Computed values

NaCd$_{4}$P$_{3}$ (space group R-3m)
functional: r2SCAN with spin–orbit coupling
remark: The undoped crystal's own electrons and holes change the coefficient by 10 μV/K or more up to 10¹⁸ per cm³ at 600 K and up to 10¹⁹ at 900 K, and the second set's often at heavier doping and lower temperature too. Those values, of which some even have their sign reversed, hang on the gap, and on giving electrons and holes the same relaxation time. r2SCAN usually makes a gap too narrow. HSE06 gives these bands a gap of 0.65 eV
intrinsic S at 300 K: -482 μV K⁻¹
intrinsic S at 600 K: -241 μV K⁻¹
intrinsic S at 900 K: -179 μV K⁻¹

Ca$_{4}$AuSnN$_{2}$ (space group Amm2)
functional: r²SCAN
bulk modulus: 56 GPa

Pd$_{9}$Sn$_{2}$Sb (space group P4/mmm)
functional: r²SCAN
Drude plasma frequency: 2.98 eV
Fermi velocity v$_{F}$ (rms): 4.26 ×10⁵ m/s
resistivity–mean free path product (ρλ): 25.1 ×10⁻¹⁶ Ω m²
lowest Drude plasma frequency: 2.58 eV
maximum Drude plasma frequency: 3.16 eV
ρλ along the most favorable axis: 22.5 ×10⁻¹⁶ Ω m²

BaRaSe2 (space group P4/mmm), 1 + 1 superlattice
functional: GGA-PBEsol
average ε$_{∞}$: 5.404
long-wavelength refractive index n$_{∞}$ averaged over polarisation directions: 2.325
optical birefringence (extraordinary minus ordinary): 0.000

Cs$_{2}$NbBr$_{2}$I$_{4}$(110) slab (space group C2/m), 13.6 Å thick layer
functional: TM
workfunction: 3.7 eV

VWRu$_{2}$ (space group P4/mmm)
functional: r²SCAN
CIE L*: 83
CIELAB a*: 0.00
b* (CIELAB color): 0.00
colour coordinate C* (CIELAB): 1

La$_{4}$RuCu (space group C2/c)
functional: r²SCAN
ε$_{2}$ at 3 eV excluding the intraband (Drude) term: 12
ε$_{2}$ at 5 eV excluding the intraband (Drude) term: 6.5

TaFeAs (space group F-43m)
functional: HSE
calculated VBM–CBM gap: 1.7 eV

Mg$_{2}$Y$_{2}$CuAu$_{3}$ (space group I4mm)
functional: HSE
min. optical phonon freq. at Γ (imag. as negative): 37.40 1/cm

BaCdSb2 (space group I4/mmm), holes
functional: r2SCAN with spin–orbit coupling
remark: The undoped crystal's own electrons and holes change the coefficient by 10 μV/K or more up to 10²⁰ per cm³ at 300 K, up to 10²¹ at 600 K and up to 10²¹ at 900 K, and the second set's often at heavier doping and lower temperature too. Those values, of which some even have their sign reversed, hang on the overlap, and on giving electrons and holes the same relaxation time. r2SCAN can close a real gap
thermoelectric power at 600 K and a carrier density of 1e+19 cm⁻³: -27 μV K⁻¹
thermoelectric power at 600 K and a carrier density of 1e+20 cm⁻³: -13 μV K⁻¹

Sc$_{3}$Sb$_{2}$Te (space group P6$_{3}$/mmc)
functional: r2SCAN+rVV10
density of electronic states at ε$_{F}$: 0.37 per eV per atom

Ba$_{2}$MgAu$_{3}$In$_{4}$ (space group P-4m2)
functional: r²SCAN
unscreened Drude plasma frequency ħω_p: 4.56 eV
lowest unscreened intraband plasma energy over electric-field directions: 3.89 eV
lowest plasmon energy ħω_pl: 10.18 eV
Q$_{LSP}$ (−ε′/ε″) at 633 nm: 0.53
solar-weighted absorptance of an optically thick sample: 38 %
luminous transmittance of a 10 nm thick film: 36 %

Ba$_{3}$YTi$_{2}$O$_{9}$ (space group P-3m1)
functional: r²SCAN
per-atom electron population of the occupied Ba(5p) states: 5.9
centre of gravity of the occupied Ba 5p states with respect to the Fermi energy: -10.51 eV
per-atom electron population of the occupied Y(4d) states: 1.3
centre of gravity of the occupied Y 4d states with respect to the Fermi energy: -2.53 eV
per-atom electron population of the occupied Ti(3d) states: 2.0
centre of gravity of the occupied Ti 3d states with respect to the Fermi energy: -2.78 eV

Hf$_{2}$GeN (space group P6$_{3}$/mmc), under biaxial strain of -2.4% in the (0001) plane
functional: r²SCAN
min. optical phonon freq. at Γ (imag. as negative): 62.08 1/cm

Gd$_{3}$RuO$_{7}$ (space group Cmcm)
functional: r²SCAN
electron effective mass along c: 2.9 m_0

TiCo$_{2}$Al$_{5}$ (space group P2/m)
functional: rMS-RPBEl
DOS within ~0.2 eV of E$_{F}$: 0.543 states/eV per atom

BaAl4As2O12 (space group I4/m), at 300 K
functional: r²SCAN
50% quantile of the κ$_{L}$-weighted phonon frequency distribution for a 100 nm grain size: 134 1/cm
90% quantile of the κ$_{L}$-weighted phonon frequency distribution for a 100 nm grain size: 351 1/cm

RbMn$_{2}$PuCl$_{8}$ (space group R32)
functional: r2SCAN+U+rVV10 shifted to the HSE06 gap
direct absorption onset at α = 1 μm⁻¹: 3.61 eV
calculated E$_{onset}$ − E$_{g}$: 0.26 eV
direct absorption onset at α = 10 μm⁻¹: 6.28 eV
direct-transition absorption coefficient α(589 nm): 0.00 per μm
theoretical maximum power conversion efficiency of a 0.5 μm thick solar cell from direct absorption: 0.3 %

Mg6Pd2Zn (space group P-3m1), (11-20) surface, 9.2 Å film
functional: GGA-PBEsol
surface energy per unit area: 0.9 J m⁻²

Sr$_{2}$Ir$_{2}$Cu (space group Immm)
functional: r²SCAN
electric field gradient V$_{zz}$ at Sr: -7.78 ×10²¹ V/m²
Sr quadrupolar asymmetry parameter η$_{Q}$: 0.89
magnitude of the Sr quadrupole coupling constant: 57.4 MHz
highest nuclear quadrupole resonance frequency of strontium: 8.92 MHz
electric field gradient V$_{zz}$ at Cu: -5.33 ×10²¹ V/m²
Cu quadrupolar asymmetry parameter η$_{Q}$: 0.56

KLi$_{2}$VO$_{4}$ (space group I-42m)
functional: HSE
calculated VBM–CBM gap: 5.5 eV

KFeP (space group P4/nmm)
functional: r2SCAN+rVV10
largest atomic magnetic moment: 2.79 μ_B
J$_{s}$: 0.00 T
lowest energy among non-FM spin configurations, referenced to FM: -372 meV per magnetic atom

Sr$_{2}$La$_{6}$Cu$_{7}$FeO$_{20}$ (space group Pm)
functional: r2SCAN+U
average QTAIM charge of Sr: 1.61 e
average QTAIM charge of La: 2.14 e
average QTAIM charge of Cu: 1.10 e
average QTAIM charge of Fe: 1.89 e
average QTAIM charge of O: -1.28 e

CaYBi (space group I4/mmm)
functional: r2SCAN+rVV10
DOS at the Fermi level (SOC included): 0.42 per eV per atom

anatase titania (space group I4$_{1}$/amd), complex formed by an oxygen-site vacancy and a hydrogen interstitial defect ($\mathrm{V_{O}}$–$\mathrm{H_{i}}$)
functional: HSE
remark: the atom fills the vacancy
total magnetisation (charge state +1): 0 μ_B

BiRhO$_{3}$ (space group R3c)
functional: r2SCAN shifted to the HSE06 gap
refractive index in the long-wavelength limit: 3.01
high-frequency relative permittivity: 9.03
index of refraction at 589 nm: 3.47
optical birefringence (λ → ∞): 0.134
birefringence at 589 nm: 0.244
direct absorption onset at α = 1 μm⁻¹: 2.40 eV

glassy SnO$_{2}$-ZnO (molar ratio 57:43)
functional: r2SCAN+rVV10
remark: a learned potential made the glass; this method failed its lab check; its conductivities tend to be low
vibrational thermal conductivity at 600 K in the Allen–Feldman model: 0.943 W m⁻¹ K⁻¹

Mg$_{4}$Ga (space group Imma)
functional: r²SCAN
partial DOS of Ga 4s states at E$_{F}$ per eV and Ga atom: 0.064
partial DOS of Ga 4p states at E$_{F}$ per eV and Ga atom: 0.50

CoIrTe6 (space group R-3)
functional: r²SCAN
remark: elastically unstable
second-order elastic constant C$_{11}$: 122 GPa
second-order elastic constant C$_{12}$: 48.8 GPa
second-order elastic constant C$_{13}$: 50.0 GPa
second-order elastic constant C$_{33}$: 118 GPa
second-order elastic constant C$_{44}$: -1.8 GPa
second-order elastic constant C$_{14}$: 19.3 GPa

Mg$_{2}$Y$_{3}$Lu (space group P4/mmm)
functional: MACE-MPA-0 (machine-learned potential)
min. optical phonon freq. at Γ (imag. as negative): 57.44 1/cm

MoRu$_{2}$Ni (space group P4/mmm)
functional: HSE12
DOS within ~0.2 eV of E$_{F}$: 0.315 states/eV per atom
mean magnitude of the group velocity on the Fermi surface: 8.494 10⁵ m/s

rock-salt MgS (space group Fm-3m), V on Mg's site
functional: r2SCAN with HSE06 band edges
spectral width of the emission at T = 300 K (e⁻ capture, initial q = +1): 0.41 eV